Simulation summary

| Formula | Space group | Case | Theory | Result |
|---|---|---|---|---|
| PtAl4Ga | P4/mmm | - | HSE06 hybrid DFT | density of states within about 0.2 eV of the Fermi level 0.222 states/eV per atom |
| Ba₂InNbO₆ | Fm3̄m, #225 | carriers: holes | HSE06 with spin-orbit coupling where it matters, averaged at 300 K, over all directions | mean hole mass in HSE06 2.08 mₑ |
| Sr2MgZn3 | Fmmm | - | r2SCAN meta-GGA | colour CIELAB (L*) 85; colour CIELAB (a*) -2; colour CIELAB (b*) 9; colour CIELAB (C*) 9 |
| Th₂PbC | R3̄m, #166 | - | r2SCAN meta-GGA | field gradient Vzz (Th) 4.70 ×10²¹ V/m²; field gradient's asymmetry (Th) 0.00; quadrupole coupling size (Th) 354 MHz; highest NQR line (Th) 106 MHz; field gradient Vzz (Pb) -81.6 ×10²¹ V/m²; field gradient's asymmetry (Pb) 0.00 |
| Zn2SiS4 | I-4 | temperature: 600, bands: hse06, carriers: holes, doping: 19 | r2SCAN's bands fitted to HSE06's (with spin-orbit coupling) | band gap of the bands used, in HSE06 with spin-orbit coupling 3.86 eV |
| Ba4Bi3O11 | Amm2 | - | r2SCAN meta-GGA | daylight through a 10 nm film 75 %; width of hyperbolic range 0.32 eV; mean interband ε2 from 800 to 2500 nm 1.0 |
| CrMoF₆ | R3̄, #148 | absolute temperature 300 K | r2SCAN+U | cubic forces at classical thermal displacements percent of harmonic 18; four phonon percent of heat carrying phonons scattering 8; tunnelling percent of conductivity 3 |
| Ru₅Si₃ | Pbam, #55 | - | SCAN | density of states within about 0.4 eV of the Fermi level 0.737 states/eV per atom |
| Na2BaCaCl6 | R3 | - | r2SCAN+rVV10 | mean Bader charge (Na) 0.88 e; mean Bader charge (Ba) 1.63 e; mean Bader charge (Ca) 1.61 e; mean Bader charge (Cl) -0.83 e |
| In₀.₃₁₂₅Al₀.₀₆₂₅Ga₀.₆₂₅P/In₀.₃₁₂₅Ga₀.₆₈₇₅As₀.₅₆₂₅P₀.₄₃₇₅ heterojunction, (001) orientation, at the in-plane lattice constant of GaAs | - | - | HSE06 + SOC | electron barrier from the first layer into the second -0.315 eV; hole barrier from the first layer into the second -0.321 eV; theoretical first layer's gap 2.021 eV; theoretical second layer's gap 1.385 eV |
| ordered Mg₀.₂₅Hg₀.₂₅Cd₀.₅S | I4̄2m, #121 | Li_{Mg} | HSE06 hybrid DFT | transition level above valence band (+1/-1) 0.78 eV; transition level below conduction band (+1/-1) 1.43 eV |
| In₇Bi | Fm3̄m, #225 | - | r2SCAN meta-GGA | mean Bader basin volume (In) 26.7 Å³; mean Bader basin volume (Bi) 31.8 Å³ |
| Cs₂GeCl₄Br₂ | I4/mmm, #139 | (101) facet, film thickness 11.9 Å | SCAN+rVV10 | surface ionization energy 6.51 eV |
| rutile VO₂ | P4₂/mnm, #136 | (101) facet, outermost layer O, subsurface V | r2SCAN meta-GGA | tensile surface stress averaged over directions -0.3 N/m |
| NiAu₂In | P4/mmm, #123 | - | PBEsol+SOC | theoretical band gap 0.00 eV |
| AgSc(CO3)2 | C2/c | - | r2SCAN meta-GGA | rms displacement along one axis at 298 K (Ag) 0.140 Å; rms displacement along one axis at 298 K (Sc) 0.082 Å; rms displacement along one axis at 298 K (C) 0.091 Å; rms displacement along one axis at 298 K (O) 0.119 Å |